Computed values

Compound, Space group, Functional, Result
orthorhombic Ba3RuO5, #71, DFT (r2SCAN), unit cell volume (Z = 2) 300.6 Å³
Y2WO4(TeO3)2, C2/c, DFT (r2SCAN), unit cell volume 797.4 Å³; number of atoms in the cell 60; volume per atom 13.29 Å³
tetragonal Pd8Sn, #139, DFT (r2SCAN), unit cell volume (Z = 2) 277.7 Å³
SnPbSi4C3Ge3, Cm, PET-OMat-S (machine-learned potential), unit cell volume (Z = 2) 426.4 Å³
wurtzite magnesium telluride, -, DFT (r2SCAN), unit cell volume (Z = 2) 135.1 Å³
orthorhombic HfTi2Rh2NiAl3, #38, DFT (r2SCAN), unit cell volume 273.9 Å³; number of atoms in the cell 18
monoclinic Dy3V3In, #11, DFT (PBE), unit cell volume 323.7 Å³; number of atoms in the cell 14
cubic Ba2GdWO6, #225, DFT (r2SCAN), unit cell volume 606.8 Å³; number of formula units Z 4
tetragonal TiNb4SiB2, #140, DFT (r2SCAN), unit cell volume 445.4 Å³; number of formula units Z 4
tetragonal MgAg2SiTe4, #121, MACE-MPA-0 (machine-learned potential), unit cell volume (Z = 2) 517.1 Å³
monoclinic Ge2Bi2Te5, #8, MACE-MPA-0 (machine-learned potential), unit cell volume 607.2 Å³; number of atoms in the cell 18; volume per atom 33.74 Å³
hexagonal niobium diboride, -, SevenNet-l3i5 (machine-learned potential), unit cell volume 28.15 Å³; number of formula units Z 1
orthorhombic Gd2Ni2In, #65, DFT (r2SCAN), unit cell volume (10 atoms) 207.2 Å³; volume per atom 20.72 Å³
monoclinic Sr2ZrVO6, #14, r²SCAN+U, unit cell volume (20 atoms) 253.8 Å³
orthorhombic HfVNbN3, #44, DFT (PBE), unit cell volume 126.5 Å³; number of atoms in the cell 12
H3F2, P1, r²SCAN+D3(BJ), unit cell volume (10 atoms) 111.5 Å³
monoclinic Y7Bi3O10Cl10, #6, PBE0, unit cell volume (Z = 1) 586.5 Å³; volume per atom 19.55 Å³
Ta2VRh3Ni6, C2/m, DFT (PBEsol), unit cell volume 297.5 Å³; number of formula units Z 2; volume per atom 12.39 Å³
tetragonal CdZnO2, #123, vdW-DF-C09, unit cell volume 47.74 Å³; number of formula units Z 1; volume per atom 11.94 Å³
Ag2BeSiO4, Pc, DFT (r2SCAN), unit cell volume 179.0 Å³; number of atoms in the cell 16; volume per atom 11.19 Å³
EuRhH2, P4/mmm, DFT (r2SCAN), unit cell volume 49.92 Å³; number of atoms in the cell 4
tetragonal Ta4Ru5Al, #123, DFT (r2SCAN), unit cell volume (10 atoms) 152.7 Å³
monoclinic Ag3ZrNbS5, #8, r²SCAN+rVV10, unit cell volume 804.4 Å³; number of formula units Z 4
monoclinic Nb2PdTe4, #12, DFT (LDA), unit cell volume (Z = 2) 321.0 Å³